DFT results

- tetragonal Ba2AgZn3Ge4 [P-4m2, #115]: DFT (r2SCAN) (remark: metallic, and in good metals electrons carry most of the heat) Pugh's ductility index (B/G) 1.68, compressional wave velocity 4.08 km s⁻¹, transverse speed of sound 2.35 km s⁻¹, average elastic wave velocity v_m 2.61 km s⁻¹, θ_D 277 K, lower limit of lattice thermal conductivity 0.62 W/(m·K)
- monoclinic Ca2PtRuO6 [C2/m, #12]: DFT (r2SCAN) Pugh's ductility index (B/G) 3.28, compressional wave velocity 6.25 km s⁻¹, transverse speed of sound 2.91 km s⁻¹, average elastic wave velocity v_m 3.28 km s⁻¹, θ_D 430 K, lower limit of lattice thermal conductivity 1.3 W/(m·K)